{"compound": "Mg6ZnCrO8", "space_group": "P4/mmm, #123", "method": "r²SCAN+U", "real dielectric function ε1(633 nm)": 2.3, "imaginary permittivity ε″ at 633 nm": 0.24}
{"compound": "silver sodium nitrite", "space_group": "Fdd2, #43", "method": "r²SCAN", "average electron effective mass [m_0]": 5.80}